Simulation summary

Rb2TiTeO6 [R3]
functional: hybrid DFT (HSE06)
calculated least direct gap: 3.95 eV
calculated band gap with spin-orbit coupling: 3.95 eV

NaAlSe2 [I4/mcm]
functional: hybrid DFT (HSE06)
calculated least direct gap: 3.51 eV
calculated band gap with spin-orbit coupling: 3.20 eV

CsAlP2Se3S4 [C2]
functional: hybrid DFT (HSE06)
calculated least direct gap: 2.95 eV
calculated band gap with spin-orbit coupling: 2.93 eV

Ca3In2Si3O12 [Ia-3d]
functional: hybrid DFT (HSE06)
calculated least direct gap: 5.66 eV
calculated band gap with spin-orbit coupling: 5.65 eV

Rb3Eu(PO4)2 [P-3m1]
functional: DFT (r2SCAN)
calculated least direct gap: 0.66 eV

K2MgNp2S6 [C2/m]
functional: r²SCAN+rVV10
calculated least direct gap: 1.17 eV

C4H14N2O6P2Zn2 [P21/c]
functional: hybrid DFT (HSE06)
calculated least direct gap: 7.07 eV
calculated band gap with spin-orbit coupling: 7.07 eV

Ba3ZnNp2O9 [P-3m1]
functional: DFT (r2SCAN)
calculated least direct gap: 0.74 eV
calculated band gap with spin-orbit coupling: 0.50 eV